Q: What does r2SCAN+rVV10 give for orthorhombic HgCd$_2$S$_3$ (space group Cmc2$_1$)?
A: The specific heat at constant volume at 298 K is 0.267 J g⁻¹ K⁻¹.

Task: estimate the r²SCAN result for monoclinic Na$_2$Tl$_2$B$_{10}$O$_{17}$ (space group C2/c).
Answer: specific heat at constant volume at 298 K 0.510 J g⁻¹ K⁻¹

Task: estimate the r²SCAN result for monoclinic Ba$_2$Cu(AsO$_4$)$_2$ (space group C2/m).
Answer: specific heat at constant volume at 298 K 0.403 J g⁻¹ K⁻¹

Task: estimate the r²SCAN result for poitevinite (CuSO$_4$·H$_2$O).
Answer: specific heat at constant volume at 298 K 0.725 J g⁻¹ K⁻¹